DFT results

Sr2ZnS3 in Pnma, Zn on Sr's site, site 4c at 0.24 0.25 0.96 by r2SCAN with HSE06 band edges (remark: further charges may be stable) -> (2+/0) defect level above the top of the valence band 0.42 eV, (2+/0) defect level below the bottom of the conduction band 2.96 eV, (0/-) defect level above the top of the valence band 2.79 eV, (0/-) defect level below the bottom of the conduction band 0.59 eV, (-/2-) defect level above the top of the valence band 3.24 eV, (-/2-) defect level below the bottom of the conduction band 0.14 eV
Bi3Se3S in P21/m by r2SCAN+rVV10 -> occupied S 3p band centre relative to EF -3.99 eV
WGeSi in I4mm, neutral interstitial O atom, relative to the pure elements, supercell of 36 atoms by PBEsol (remark: doubtful: it relaxed to a cell whose proportions differ from the given one's by over 8%) -> E_f 1.41 eV
Sc2GeSe in I41/amd, (100) surface plane, slab: large by r2SCAN -> adsorption energy E_ads of O at the r2SCAN level -0.85 eV
C18H7F5 in C2/c by r2SCAN+rVV10 shifted to the HSE06 gap -> static index of refraction (electronic only) 2.07, electronic dielectric constant 4.27, 589 nm refractive index 2.48, double refraction at long wavelengths 1.159, birefringence Δn at 589 nm 1.890, threshold energy for direct absorption of 1 per micrometer 2.54 eV
Ba3CoV2O9 in P-3m1 by PBEsol -> theoretical band gap 0.00 eV
LiMg4Os2H13 in P63/mmc, Dy substituting for Li by r2SCAN with HSE06 band edges (remark: further charges may be stable) -> emission linewidth at room temperature for hole capture by the +1 charge state 0.50 eV
monoclinic hafnia in P21/c, Ba–S complex (Ba_Hf–S_O) by PBE0 -> binding energy of the complex (Ba_Hf²⁻ + S_O²⁺ ⇌ (Ba_Hf-S_O)⁰, positive if bound) 2.13 eV, binding energy of the complex (Ba_Hf²⁻ + S_O⁰ ⇌ (Ba_Hf-S_O)²⁻, positive if bound) 0.66 eV
LaAl2B28 in P1 by r2SCAN -> La 5d orbital occupancy per atom 1.8, occupied La 5d band center relative to the valence band maximum -5.58 eV, La 4f orbital occupancy per atom 0.3, occupied La 4f band center relative to the valence band maximum -3.36 eV, Al 3p orbital occupancy per atom 1.2, occupied Al 3p band center relative to the valence band maximum -8.08 eV
Sr4(CN2)N2 in Pnma, conduction electrons by HSE06 + SOC -> thermopower S with 1e+18 carriers/cm³ at room temperature -392 μV K⁻¹, thermopower S with 1e+19 carriers/cm³ at room temperature -202 μV K⁻¹, thermopower S with 1e+20 carriers/cm³ at room temperature -66 μV K⁻¹
BaLa3S4 in P63/mmc by r2SCAN+rVV10 -> elastic modulus c11 112 GPa, elastic modulus c12 51.0 GPa, elastic modulus c13 57.2 GPa, elastic modulus c33 116 GPa, elastic modulus c44 56.1 GPa
CdSnAsP in I212121, Ni substituting for Sn by HSE06 -> (-/2-) defect level above the top of the valence band 0.65 eV, (-/2-) defect level below the bottom of the conduction band 0.10 eV
NaCuScTe3 in P21/m by r2SCAN+rVV10 -> main component Vzz of the EFG tensor at Na 0.43 ×10²¹ V/m², Na-site field-gradient asymmetry parameter 0.01, unsigned quadrupole coupling constant (QCC) of Na 1.08 MHz, highest Na NQR frequency 0.540 MHz, main component Vzz of the EFG tensor at Cu -2.52 ×10²¹ V/m², Cu-site field-gradient asymmetry parameter 0.74
BaSeBr in Immm, -1.5% uniaxial strain along [010] by r2SCAN -> min. optical phonon freq. at Γ (imag. as negative) 45.58 1/cm, one-third of the trace of the high-frequency dielectric tensor 3.630, orientationally averaged refractive index in the long-wavelength limit 1.905
Zr4C3Sb in P63/mmc by r2SCAN -> Zr 4d orbital occupancy per atom 2.9, C 2p orbital occupancy per atom 3.3, occupied C 2p band centre relative to EF -3.19 eV, Sb 5s orbital occupancy per atom 1.6, occupied Sb 5s band centre relative to EF -10.12 eV, Sb 5p orbital occupancy per atom 3.5
Na3Bi2InS6 in C2/m by r2SCAN -> ⟨V_Bader⟩(Na) 9.5 Å³, ⟨V_Bader⟩(Bi) 21.5 Å³, ⟨V_Bader⟩(In) 15.4 Å³, ⟨V_Bader⟩(S) 31.5 Å³